DFT results

Task: estimate the r2SCAN meta-GGA result for CaYCu2Ge2 (space group P-3m1) (remark: doubtful: it relaxed to a cell whose proportions differ from the given one's by over 8%).
Answer: bulk modulus 75 GPa

Q: What does r²SCAN+rVV10 give for SrAl2Se4 (space group Cccm)?
A: The bulk modulus is 37 GPa.

Q: What does PET-OMat-S (machine-learned potential) give for VCu3 (space group P6_3/mmc) (remark: not the ground state)?
A: The bulk modulus is 121 GPa.

Q: What does DFT (PBEsol) give for Zr2CuGe (space group P4/mmm)?
A: The bulk modulus is 130 GPa.